Formula, Symmetry, Theory, Result
Ca2PdPt5Al4, Cmmm, HSEsol, unit cell volume 414.5 Å³; number of atoms in the cell 24
VNbN2, P63/mmc, DFT-r2SCAN, unit cell volume 79.36 Å³; number of formula units Z 2
Au3Pd4Y2, C2/m, DFT-r2SCAN, unit cell volume 333.2 Å³; number of formula units Z 2
Sb2S2Te, I4/mmm, DFT-PBEsol, unit cell volume 245.8 Å³; number of formula units Z 2; volume per atom 24.58 Å³
AlInSeS, Cm, SevenNet-0 (machine-learned potential), unit cell volume 473.2 Å³; number of atoms in the cell 16
GaYGe, P63/mmc, DFT-r2SCAN, unit cell volume (12 atoms) 247.1 Å³
MnPdF6, P312, r²SCAN+U, unit cell volume 119.8 Å³; number of formula units Z 1
HfSb2, P4/nmm, HSE12s+SOC, unit cell volume 143.8 Å³; number of atoms in the cell 6; volume per atom 23.97 Å³
Sn4AuNi, P4/mmm, MS-B86bl, unit cell volume (6 atoms) 135.2 Å³
NdTiGe, P4/nmm, DFT-r2SCAN, unit cell volume 136.1 Å³; number of formula units Z 2
ZnAg2GeTe4, Pc, HSE06+D3, unit cell volume 465.3 Å³; number of formula units Z 2; volume per atom 29.08 Å³
CdGa4P4S, Cm, HSE06+D3, unit cell volume (Z = 2) 410.8 Å³; volume per atom 20.54 Å³
CdAg2GeSe3Te, Cm, DFT-r2SCAN, unit cell volume (Z = 2) 444.3 Å³
TiCoTe2, Cmce, r²SCAN+rVV10, unit cell volume 723.2 Å³; number of formula units Z 8
antifluorite Rb2O, -, DFT-PBEsol, unit cell volume 300.9 Å³; number of atoms in the cell 12
Ta2LiNaO4, P-3m1, DFT-PBE, unit cell volume 83.62 Å³; number of formula units Z 1